Simulation summary

Ba3VO5 (space group #130) was studied in r2SCAN+U, where its net magnetic moment equals 0.00 μB/formula unit.